Fe5PtPd3Ni (P4mm) / EAM (force field) / volume of the conventional unit cell (10 atoms) 128.3 Å³ / volume per atom 12.83 Å³
MnCoNi₂Ge₂ (P3m1) / r2SCAN / volume of the conventional unit cell 72.78 Å³ / number of formula units Z 1
YCCl (C2/m) / r2SCAN+rVV10 / volume of the conventional unit cell (12 atoms) 236.9 Å³
Mg₃Ni₇B₂ (R3̄m) / r2SCAN / volume of the conventional unit cell (hexagonal axes) 418.0 Å³ / number of formula units Z 3
TiTaAl₂ (P4/mmm) / PET-OMat-S (machine-learned potential) / volume of the conventional unit cell 66.07 Å³ / number of formula units Z 1
SrLaCuO₄ (Cmmm) / PBEsol / volume of the conventional unit cell 361.7 Å³ / number of formula units Z 4
LaAuO₂ (R3̄m) / PBEsol / volume of the conventional unit cell (hexagonal axes, Z = 3) 229.1 Å³ / volume per atom 19.09 Å³
cadmium diarsenide (Pna2₁) / PET-OMAD-S (machine-learned potential) / volume of the conventional unit cell (12 atoms) 324.7 Å³ / volume per atom 27.06 Å³
RhNiSi3Ge (Pm) / MACE-MPA-0 (machine-learned potential) / volume of the conventional unit cell (12 atoms) 180.9 Å³ / volume per atom 15.07 Å³
LaH₂Cl (C2/m) / HSE06+D3 / volume of the conventional unit cell (Z = 4) 278.0 Å³
nickel stannate (R3̄) / MACE-MPA-0 (machine-learned potential) / volume of the conventional unit cell (hexagonal axes, 30 atoms) 344.6 Å³ / volume per atom 11.49 Å³
Y₁₆CuSi₁₁ (P4̄) / r2SCAN / volume of the conventional unit cell 679.0 Å³ / number of atoms in the cell 28
β-ferrous sulphate / revPBE / volume of the conventional unit cell (Z = 4) 309.4 Å³
ordered Mg₀.₂₅Zn₀.₇₅Se (Pmm2) / PBE+D3(BJ) / volume of the conventional unit cell (8 atoms) 193.2 Å³
W₂Ti₂Si₃Ge (Pmm2) / PET-OMat-S (machine-learned potential) / volume of the conventional unit cell 119.8 Å³ / number of formula units Z 1
yttrium oxyselenide (P3̄m1) / r2SCAN+rVV10 / volume of the conventional unit cell (Z = 1) 85.75 Å³